- orthorhombic nickel monosilicide (Pmmm): SevenNet-l3i5 (machine-learned potential) volume of the unit cell 22.26 Å³, number of atoms in the cell 2, volume per atom 11.13 Å³
- orthorhombic silver gallium telluride (Ibam): r2SCAN+rVV10 unit-cell volume 453.1 Å³, number of formula units Z 4
- trigonal GaB3N3P (P3m1): PET-OMAD-S+D3(BJ) (machine-learned potential) volume of the conventional unit cell (Z = 1) 79.35 Å³
- BeZnSTe (R3m): mBEEF volume of the conventional unit cell (hexagonal axes, Z = 3) 255.1 Å³
- tetragonal PbCd4S3Te2 (I4/mmm): DFT (PBEsol) volume of the unit cell 480.4 Å³, number of atoms in the cell 20, volume per atom 24.02 Å³
- trigonal Na5Ni2Sn5As6 (P3m1): DFT (PBEsol) unit cell volume (18 atoms) 425.7 Å³, volume per atom 23.65 Å³
- trigonal WSn2S3Se3 (P3m1): rev-vdW-DF2 unit-cell volume (9 atoms) 204.9 Å³
- CaRh6Ge3Sb (P-6m2): r2SCAN meta-GGA unit-cell volume 177.8 Å³, number of atoms in the cell 11
- cubic Nb6GaPt (Pm-3): AM05 unit cell volume (Z = 1) 135.7 Å³
- monoclinic Ge9Si7 (Pm): PET-MAD-S 1.6 (machine-learned potential) unit cell volume 345.6 Å³, number of formula units Z 1
- monoclinic BaMg2Si2O7 (C2/c): HSE06 hybrid DFT unit-cell volume 1281 Å³, number of atoms in the cell 96
- cubic TaRu2 (Fd-3m): DFT (PBEsol) cell volume V 362.4 Å³, number of atoms in the cell 24, volume per atom 15.10 Å³
- orthorhombic FeMnPtAu5 (Pmm2): PET-OMat-S (machine-learned potential) cell volume 133.0 Å³, number of formula units Z 1, volume per atom 16.63 Å³
- cubic Fe2HfO4 (Fd-3m): DFT (PBE) unit-cell volume 674.9 Å³, number of atoms in the cell 56
- cubic radium telluride (Fm-3m): PET-MAD-S 1.6 (machine-learned potential) unit cell volume (Z = 4) 385.1 Å³
- monoclinic BiSbSi2O7 (C2): vdW-DF-cx volume of the unit cell (22 atoms) 299.0 Å³
- ScNaS2 (R-3m): DFT-LDA cell volume V (hexagonal axes) 227.5 Å³, number of atoms in the cell 12
- tetragonal Ti2Cr (I4/mmm): r2SCAN meta-GGA unit cell volume (6 atoms) 98.52 Å³, volume per atom 16.42 Å³
- rhombohedral magnesium hafnate (R3c): PBE0 volume of the conventional unit cell (hexagonal axes) 341.1 Å³, number of formula units Z 6, volume per atom 11.37 Å³
- trigonal Pd9B2 (P-31m): r2SCAN meta-GGA volume of the conventional unit cell (Z = 1) 150.8 Å³
- indium nitride: vdW-DF3-opt2 unit cell volume 62.92 Å³, number of atoms in the cell 4
- cubic Zr3TiN4 (Pm-3m): PET-OMat-S (machine-learned potential) cell volume 92.89 Å³, number of atoms in the cell 8
- tetragonal ScZr4 (I4/m): PET-OMAD-S (machine-learned potential) unit-cell volume 222.6 Å³, number of formula units Z 2
- hexagonal Zn3WN4 (P63mc): r2SCAN meta-GGA unit cell volume 194.7 Å³, number of atoms in the cell 16, volume per atom 12.17 Å³